AgCaLaMg [F4̄3m] by OFR2 => unit-cell volume (Z = 4) 441.0 Å³
tetragonal LaO₄V [I4₁/amd] by r2SCAN+D3(BJ) => cell volume 361.8 Å³, number of atoms in the cell 24, volume per atom 15.07 Å³
InSb2O4Cl [P4/mmm] by revTPSS => conventional cell volume 120.0 Å³, number of atoms in the cell 8, volume per atom 15.00 Å³
CHf₂P₅Zr₄ [P3m1] by SevenNet-0 (machine-learned potential) => cell volume V 208.7 Å³, number of atoms in the cell 12, volume per atom 17.39 Å³